First-principles data

r2SCAN with HSE06 band edges run on Rb2In2Te6O16 (P-1), point defect In_Rb (remark: further charges may be stable) finished: unpaired electrons (charge +2) = 0.00, unpaired electrons (charge +1) = 1, unpaired electrons (charge 0) = 0.00
r2SCAN with HSE06 band edges run on VMg2N3 (Cmc2_1), point defect Al_Mg finished: unpaired electrons (charge +1) = 0.00, unpaired electrons (charge 0) = 1
r2SCAN with HSE06 band edges run on brannerite cadmium metavanadate, point defect In_Cd (remark: further charges may be stable) finished: unpaired electrons (charge +1) = 0.00, unpaired electrons (charge 0) = 1
r2SCAN with HSE06 band edges run on chalcopyrite magnesium germanium phosphide, point defect V_Ge (remark: further charges may be stable) finished: unpaired electrons (charge +2) = 0.00, unpaired electrons (charge +1) = 1, unpaired electrons (charge 0) = 0.00, unpaired electrons (charge -2) = 0.00
r2SCAN with HSE06 band edges run on Li4Ca2MgSi2N6 (C2/m), Cu on Mg's site finished: unpaired electrons (charge +1) = 0.00, unpaired electrons (charge 0) = 1, unpaired electrons (charge -1) = 0.00
r2SCAN with HSE06 band edges run on ScY3O6 (Ia-3), point defect Y_Sc (remark: Its formation energy is below zero at every Fermi level, so either the crystal takes up this defect in bulk, or a competing phase that would limit it isn't listed) finished: unpaired electrons (charge 0) = 0.00, unpaired electrons (charge -1) = 1, unpaired electrons (charge -2) = 0.00
r2SCAN with HSE06 band edges run on PdZnLa2O6 (P2_1/c), point defect Li_Zn (remark: further charges may be stable) finished: unpaired electrons (charge 0) = 1, unpaired electrons (charge -1) = 0.00
r2SCAN with HSE06 band edges run on BeHgS2 (Pna2_1), point defect S_Hg finished: unpaired electrons (charge +2) = 0.00, unpaired electrons (charge +1) = 1, unpaired electrons (charge 0) = 0.00, unpaired electrons (charge -1) = 1, unpaired electrons (charge -2) = 0.00
r2SCAN with HSE06 band edges run on Ti7LiCs3O16 (P1), point defect Ce_Li (remark: further charges may be stable) finished: unpaired electrons (charge +3) = 0.00, unpaired electrons (charge +2) = 1, unpaired electrons (charge +1) = 2
r2SCAN with HSE06 band edges run on Na4PbO4 (P-1), interstitial O finished: unpaired electrons (charge +1) = 1, unpaired electrons (charge 0) = 0.00, unpaired electrons (charge -1) = 1
r2SCAN with HSE06 band edges run on TaAgS3 (Cmcm), point defect Ta_i (remark: further charges may be stable) finished: unpaired electrons (charge +2) = 1
r2SCAN with HSE06 band edges run on AgBaSeF (P4/nmm), point defect V_F finished: unpaired electrons (charge +1) = 0.00, unpaired electrons (charge 0) = 1
r2SCAN with HSE06 band edges run on Cu2BaO2 (I4_1/amd), point defect Fe_Cu finished: unpaired electrons (charge +2) = 5, unpaired electrons (charge +1) = 4, unpaired electrons (charge 0) = 3
r2SCAN with HSE06 band edges run on orthorhombic TiLa2O5, point defect Ti_La, site 4c at 0.1 0.25 0.22 finished: unpaired electrons (charge +1) = 0.00, unpaired electrons (charge 0) = 1, unpaired electrons (charge -1) = 0.00
r2SCAN with HSE06 band edges run on Zn4Se3S (R3m), point defect S_i finished: unpaired electrons (charge +1) = 1, unpaired electrons (charge 0) = 0.00, unpaired electrons (charge -2) = 0.00
r2SCAN with HSE06 band edges run on barium calcium carbonate (P321), point defect O_i finished: unpaired electrons (charge +1) = 1, unpaired electrons (charge 0) = 0.00, unpaired electrons (charge -1) = 1, unpaired electrons (charge -2) = 0.00